Computed values

When the (100) surface of BeCdSi2P4 in I-4 is calculated with band alignment in G0W0 (on r²SCAN's bands), the surface ionisation energy by G0W0 at the most stable face is 6.27 eV and the surface electron affinity by G0W0 is 4.03 eV.
When a (001)-oriented surface of NaBaScSi₂O₇ in P2₁/m is calculated with band alignment in G0W0 (on r²SCAN's bands) (remark: about 1.0 eV less on a face of like energy), the surface ionisation energy by G0W0 at the most stable face is 8.23 eV and the surface electron affinity by G0W0 at the most stable face is 0.69 eV.